Computed values

The (001) surface of BaIn (Cmcm) (11.0 Å film) was studied in DFT-HSE06 (remark: doubtful: it includes the strain energy of another functional's geometry), where its surface energy γ equals 0.5 J m⁻².
Within DFT-PBEsol, the (100) Ba2Bi surface (#139) (d_slab = 10.4 Å) is found to have a surface energy γ of 0.4 J m⁻².